Calculated properties

AgZnGaS3 (space group No. 8), n-type carriers by r²SCAN + spin-orbit coupling → maximum power factor per unit relaxation time (PF/τ) for Seebeck magnitudes ≥ 100 μV/K at 900 K 8.8 ×10¹⁰ W/(m K² s)